* MnRb<sub>2</sub>S<sub>4</sub>Ti (Fddd): r2SCAN + SOC orbital moments (spins along a, Mn) 0.000 μB, orbital moments (spins along a, Ti) -0.004 μB, orbital moments (spins along b, Mn) 0.002 μB, orbital moments (spins along b, Ti) 0.000 μB
* Na<sub>6</sub>P<sub>4</sub>Pb<sub>3</sub>S<sub>16</sub> (R3m): r²SCAN bulk over shear modulus 1.76, longitudinal sound speed 3.58 km/s, transverse sound speed 2.03 km/s, mean sound speed 2.26 km/s, Debye temperature 235 K, minimum lattice thermal conductivity 0.52 W/(m K)
* Ir<sub>2</sub>La<sub>2</sub>Ni (Immm): GGA-PBEsol volume 20.4 Å³ per atom
* Li<sub>2</sub>Se<sub>4</sub>SiSr (I-42m): r²SCAN electron effective mass 0.42 electron masses
* cubic CNb, Br incorporated on the C sublattice (Br<sub>C</sub>), 1 out of 16: SCAN density of states within about 0.4 eV of the Fermi level 0.306 states/eV per atom
* pyrochlore Ge<sub>2</sub>O<sub>7</sub>Y<sub>2</sub>, n-type conduction: r2SCAN + SOC Seebeck coefficient at 600 K (doping 1e+18 per cm³) -446 μV/K, Seebeck coefficient at 600 K (doping 1e+19 per cm³) -253 μV/K, Seebeck coefficient at 600 K (doping 1e+20 per cm³) -93 μV/K
* Al<sub>5</sub>As<sub>3</sub>NP (Cm): PET-OMat-S (machine-learned potential) formation energy -0.56 eV per atom
* MgMn2(PO4)2F2 (P-1): r2SCAN+U elastic constant (C24) 8.9 GPa, elastic constant (C25) -11.9 GPa, elastic constant (C26) -18.4 GPa, elastic constant (C34) -8.7 GPa, elastic constant (C35) -5.3 GPa, elastic constant (C36) -1.4 GPa
* NiPd5C2 (C2): r²SCAN density 10.12 g/cm³, mean distance to the nearest neighbour 1.985 Å, lattice constant a 8.535 Å, lattice constant b 5.066 Å, lattice constant c 5.586 Å, β of the conventional cell 123.4 °
* Co<sub>2</sub>Pt (Immm): r²SCAN states at Fermi level with spin-orbit coupling 0.99 per eV per atom, cohesive energy with spin-orbit coupling 4.85 eV/atom
* Ba<sub>3</sub>In<sub>2</sub>Sr (Pmc2<sub>1</sub>): r²SCAN volume 43.3 Å³ per atom
* Fe<sub>2</sub>ScSi<sub>2</sub> (Pbcm): r²SCAN mean phonon frequency (Sc) 239 cm-1, mean phonon frequency (Fe) 235 cm-1, mean phonon frequency (Si) 328 cm-1
* In2Al2NAs3 (Pmm2), on the lattice of In2Al2NP3: HSE (remark: doubtful) calculated smallest direct gap 0.366 eV
* In<sub>4</sub>RhY<sub>5</sub> (P4/mmm): r²SCAN magnetic moment 0.02 μB per atom
* Cl<sub>6</sub>IrMgRb (P312): GGA-PBEsol elastic Debye temperature 178.7 K
* InGa4As2Sb3 (Imm2): GGA-PBEsol shear modulus (Hill average) 31.16 GPa, Young's modulus (Hill average) 78.58 GPa, Poisson's ratio (Hill average) 0.261, Vickers hardness (empirical estimate) 4.705 GPa, longitudinal speed of sound in a polycrystal 4.168 km/s, transverse speed of sound in a polycrystal 2.370 km/s
* Sb<sub>2</sub>Te<sub>3</sub> (Pnma), temperature: 600, bands: hse06, carriers: electrons, doping: 19: strained cells' stresses (r2SCAN+rVV10) longitudinal modulus, as AMSET was given it 36 GPa
* F-43m BP(100) on I4/mmm Rb2HgO2(001): r2SCAN+rVV10 shortest distance across 3.40 Å
* In<sub>3</sub>NO<sub>3</sub> (R-3m), at 600 kelvin: r²SCAN lattice thermal conductivity (a) 8.4 W/(m K), lattice thermal conductivity (b) 8.4 W/(m K), lattice thermal conductivity (c) 9.4 W/(m K)
* KO<sub>7</sub>P<sub>2</sub>Y (P2<sub>1</sub>/c): r²SCAN mean phonon frequency (K) 96 cm-1, mean phonon frequency (Y) 193 cm-1, mean phonon frequency (P) 644 cm-1, mean phonon frequency (O) 501 cm-1
* C<sub>2</sub>H<sub>9</sub>N<sub>4</sub>O<sub>4</sub>P (Cc): r2SCAN+rVV10 bulk over shear modulus 2.26, longitudinal sound speed 4.08 km/s, transverse sound speed 2.15 km/s, mean sound speed 2.41 km/s, Debye temperature 348 K, minimum lattice thermal conductivity 1.1 W/(m K)
* cubic O<sub>3</sub>Y<sub>2</sub> (Ia-3), Ge–O defect pair (Ge<sub>Y</sub>–O<sub>i</sub>): HSE net spin moment (charge +2) 1 μB, net spin moment (charge +1) 0 μB, net spin moment (charge -3) 0 μB
* BaFSbSe<sub>2</sub> (P-1): perturbation theory (r2SCAN) electronic permittivity, as AMSET was given it 6.0
* ZrN(100) (Fm-3m) contact to Lu<sub>2</sub>O<sub>3</sub>(100) (Ia-3): r2SCAN+rVV10 with HSE06 band edges (remark: this method failed a lab check: a barrier's change between two metals on one substrate) electron barrier 1.00 eV, hole barrier 4.71 eV
* HfLi<sub>2</sub>O<sub>3</sub> (C2/c), native Hf interstitial (Hf<sub>i</sub>): HSE (remark: further charges may be stable) transition level above valence band (-1/-2) 5.79 eV, transition level below conduction band (-1/-2) 0.22 eV
* O<sub>12</sub>Pb<sub>3</sub>SrTi<sub>4</sub> (Amm2), neutral Pb vacancy defect (Vac<sub>Pb</sub>) (site 1 of 3), simulation box of 40 atoms: r2SCAN0 calculated gap between filled and empty levels 2.485 eV
* 1L MoSe<sub>2</sub> on a CoSi<sub>2</sub>(111) electrode: r2SCAN+rVV10 unrelaxed work of separation 0.409 J/m², spacing 3.036 Å, work function of the contact 5.269 eV, change of vacuum level on adding the sheet -0.274 eV
* Mn<sub>5</sub>O<sub>13</sub>Sr<sub>5</sub> (P4/m): r²SCAN (remark: not the ground state) density of states within about 0.4 eV of the Fermi level 0.074 states/eV per atom, spin polarisation near the Fermi level 99.97 %, largest spin moment on one atom 3.321 μB
* Ac<sub>2</sub>BaO<sub>5</sub>Zn (I4/mcm): HSE calculated band gap 4.94 eV
* NbPd<sub>9</sub>Zn<sub>2</sub> (P4/mmm): r²SCAN colour CIELAB (L*) 85, colour CIELAB (a*) -3, colour CIELAB (b*) 6, colour CIELAB (C*) 7
* 1T-SSeV: r2SCAN+rVV10 mean Bader basin volume (V) 9.2 Å³, mean Bader basin volume (Se) 25.1 Å³, mean Bader basin volume (S) 23.0 Å³
* Ba<sub>2</sub>MnSe<sub>3</sub> (Cmcm): r2SCAN+rVV10 shifted to the HSE06 gap calculated onset above band gap 0.51 eV, onset of direct absorption at 10 per μm 3.19 eV, direct absorption at 589 nm 0.00 per μm, efficiency of an ideal solar cell 0.5 μm thick by direct absorption 4.5 %